Computed values

NiMn2FeSe4 (I-4) by r2SCAN => magnetic moment 4.0 μB per formula unit
K3La3UTe8 (R-3m) by r²SCAN+rVV10 => magnetic moment 2.00 μB per formula unit